Formula & Space group & System & Method & Result \\
\hline
Pd4Pt3Ga & C2/m & - & DFT-r2SCAN & bulk modulus B_0 213 GPa \\
Cd2Sn2P3Sb & C2 & +3% biaxial strain in the (010) plane & DFT-r2SCAN & volume per atom 28 Å^3/atom \\